DFT results

* orthorhombic CuRuO4 [Pnc2, orthorhombic]: r2SCAN+U plasma frequency 1.66 eV, rms Fermi velocity 1.67 ×10⁵ m/s, resistivity times mean free path 32.7 ×10⁻¹⁶ Ω m², lowest plasma frequency 0.80 eV, highest plasma frequency 2.27 eV, resistivity times mean free path along best axis 18.4 ×10⁻¹⁶ Ω m²
* hexagonal Ti3Si [P6_3/mmc, hexagonal]: DFT-r2SCAN plasma frequency 2.83 eV, rms Fermi velocity 2.37 ×10⁵ m/s, resistivity times mean free path 15.9 ×10⁻¹⁶ Ω m², lowest plasma frequency 2.51 eV, highest plasma frequency 3.38 eV, resistivity times mean free path along best axis 11.7 ×10⁻¹⁶ Ω m²